cubic LaB6(111)/rhombohedral Sb2Te3(0001) interface; r2SCAN+rVV10 (remark: this method failed a lab check: work of separation); ideal work of separation: 0.451 J/m2
SrPdZn2Ge [No. 44]; DFT-r2SCAN; wavelength of the dip in R(λ): 660 nm; reflectance at the dip: 55 %